Computed values

Se substituting for S (site 1 of 2) in 4Hb-TaS2 (P63/mmc) (1 in 24) was studied in r2SCAN+D3(BJ) (remark: doubtful), where its c-axis length equals 23.81 Å.
CSe2 (Cmce) (under 3 GPa) was studied in r2SCAN+D3(BJ) (remark: doubtful), where its c-axis length equals 8.639 Å.
D019 Fe3Ga (P63/mmc) (-0.8% biaxial strain in the (10-10) plane) was studied in DFT (PBEsol), where its c-axis length equals 4.079 Å, its crystal density equals 8.611 g/cm^3, its mean distance to the closest neighbouring atom equals 2.457 Å, its d_min(Fe–first shell) equals 2.425 Å, its distance from Fe to its farthest first-shell neighbor equals 2.659 Å and its strain component in the direction normal to (10-10) equals 0.672 %.
Within r2SCAN meta-GGA, Ba2V2Se2OF2 (I4/mmm) (-1.5% uniaxial strain along [100]) (remark: not the ground state) is found to have a c-axis length of 19.14 Å, a crystal density of 5.627 g/cm^3, a mean distance to the closest neighbouring atom of 2.482 Å, a d_min(F–first shell) of 2.627 Å, a distance from F to its farthest first-shell neighbor of 3.013 Å and an average lateral strain of 0.504 %.